Within r2SCAN meta-GGA, Al2ZrHf3 (Fmm2, No. 42) is found to have a Re εr at 633 nm wavelength of 4.6 and an imaginary dielectric function ε2(633 nm) of 16.
Within HSE06 hybrid DFT, RhBiTe (P213, No. 198) is found to have a cell volume per atom of 23.1 Å³ per atom.
PdFr2H6 (Fm-3m, No. 225) (at 4 GPa) was studied in r2SCAN meta-GGA, where its cell volume per atom equals 17.6 Å³ per atom.
HgAg2CaBr6 (R3, No. 146) was studied in r2SCAN+rVV10, where its CBM effective mass equals 0.39 m0.
Within r2SCAN meta-GGA, NiLuGe (Pnma, No. 62) is found to have a density of states at the Fermi energy of 0.45 per eV per atom.
PtNi3O6 (R3, No. 146) was studied in r2SCAN+U, where its second-order elastic constant C11 equals 312 GPa, its second-order elastic constant C12 equals 150 GPa, its second-order elastic constant C13 equals 138 GPa, its second-order elastic constant C33 equals 279 GPa, its second-order elastic constant C44 equals 86.4 GPa and its second-order elastic constant C14 equals 0.8 GPa.
Within r2SCAN+rVV10, a-SiSrAlON (30.6 at.% Si, 10.5 at.% Sr, 2.6 at.% Al, 18 at.% O and 38.3 at.% N) (remark: a learned potential made the glass; this method failed its lab check; its conductivities tend to be low) is found to have a 600 K thermal conductivity by the Allen-Feldman (AF) method of 1.04 W/mK.
Within r2SCAN meta-GGA, Ba2Pt3O8 (R-3m) is found to have a CBM effective mass of 2.50 m0.
Cs4SiGeS6 (Cm, No. 8) (at 2 GPa) was studied in HSE06 hybrid DFT, where its lowest q = 0 optical phonon frequency ν_opt (minus sign if imaginary) equals 27.33 cm-1.
Ta7Fe17Ga8 (I4mm) was studied in r2SCAN meta-GGA, where its shear modulus of elasticity equals 95 GPa and its Young's modulus of elasticity equals 239 GPa.
Ge3Si5 (R3m, No. 160) (+0.8% uniaxial deformation along [0001]) was studied in GFN1-xTB (tight binding) (remark: without LO-TO splitting), where its highest phonon wavenumber at q = 0 (without LO–TO splitting) equals 440 cm-1.
Within r2SCAN meta-GGA, MnTa2B4 (Immm, No. 71) is found to have a shear modulus of elasticity of 178 GPa and a Young's modulus of elasticity of 433 GPa.
In2CeNaI6 (R3, No. 146) was studied in r2SCAN+U shifted to the HSE06 gap, where its long-wavelength refractive index equals 1.98, its optical dielectric constant equals 3.93, its index of refraction n for 589 nm light equals 2.06, its birefringence Δn at long wavelengths equals 0.028, its birefringence (λ = 589 nm) equals 0.035 and its Abbe number equals 19.
Within DD-r2SCANH with spin-orbit coupling, TlPO3 (P-421c, No. 114) is found to have a computed band gap of 5.61 eV.
La12Y6Sc (R-3) was studied in r2SCAN meta-GGA, where its avg. Bader vol. (La) equals 37.3 Å^3, its avg. Bader vol. (Y) equals 32.7 Å^3 and its avg. Bader vol. (Sc) equals 32.3 Å^3.
Within r2SCAN meta-GGA, Ir2Zr2Ca (I4/mmm, No. 139) is found to have an unsigned quadrupole coupling constant (QCC) of Zr of 31.8 MHz and a maximum zirconium nuclear quadrupole resonance (NQR) frequency of 9.55 MHz.
Within r2SCAN+U+rVV10, VPbI4 (C2/m, No. 12) is found to have a magnitude of the spin contribution to the vanadium magnetic moment in the presence of SOC of 2.72 Bohr magnetons and a net spin magnetisation including spin-orbit coupling of 3.00 μB per formula unit.
The (11-1) surface of Rb4Fe2O5 (C2/c) (ending in RbO over Rb, from the bulk band edges) was studied in r2SCAN+U, where its valence band maximum below the vacuum level equals 3.13 eV.
Pb4CaSe5 (R-3m, No. 166) was studied in strained cells' stresses (r2SCAN+rVV10), where its longitudinal (P-wave) modulus fed into AMSET equals 95 GPa.
Within r2SCAN meta-GGA, Y2Si2CN6 (Immm, No. 71) is found to have a crystallographic density Dx of 3.104 g/cm³, a mean nearest-neighbour distance of 1.645 angstrom, a lattice parameter a of 3.321 angstrom, a unit cell dimension b of 5.867 angstrom, a unit-cell parameter c of 18.12 angstrom and an average distance from C to its 2 nearest neighbors of 1.229 angstrom.
Holes in Ga4MgYb (P-6m2, No. 187) was studied in HSE06 + SOC, where its S at carrier concentration 1e+18 cm⁻³ and T = 600 K equals -17 μV/K, its S at carrier concentration 1e+19 cm⁻³ and T = 600 K equals -17 μV/K, its S at carrier concentration 1e+20 cm⁻³ and T = 600 K equals -16 μV/K and its S at carrier concentration 1e+21 cm⁻³ and T = 600 K equals -10 μV/K.
Within r2SCAN meta-GGA, InIrCa2C (P4/mmm, No. 123) is found to have a Vzz(Ca) of -4.69 ×10²¹ V/m², a Ca quadrupolar asymmetry parameter ηQ of 0.67, an unsigned quadrupole coupling constant (QCC) of Ca of 4.62 MHz, a maximum calcium nuclear quadrupole resonance (NQR) frequency of 0.943 MHz, a Vzz(In) of -11.3 ×10²¹ V/m² and an In quadrupolar asymmetry parameter ηQ of 0.00.
Within r2SCAN meta-GGA, L21 InAu2Lu is found to have a Fermi-level DOS projected onto Lu 5d orbitals (per eV per Lu atom) of 0.69, a Fermi-level DOS projected onto Lu 4f orbitals (per eV per Lu atom) of 0.001, a Fermi-level DOS projected onto Au 5d orbitals (per eV per Au atom) of 0.088, a Fermi-level DOS projected onto In 5s orbitals (per eV per In atom) of 0.041 and a Fermi-level DOS projected onto In 5p orbitals (per eV per In atom) of 0.44.
In2Nb6VCl18 (R-3) was studied in r2SCAN+U, where its Vzz(In) equals -0.046 ×10²¹ V/m², its In quadrupolar asymmetry parameter ηQ equals 0.00, its unsigned quadrupole coupling constant (QCC) of In equals 0.855 MHz, its maximum indium nuclear quadrupole resonance (NQR) frequency equals 0.143 MHz, its Vzz(Nb) equals -7.15 ×10²¹ V/m² and its Nb quadrupolar asymmetry parameter ηQ equals 0.03.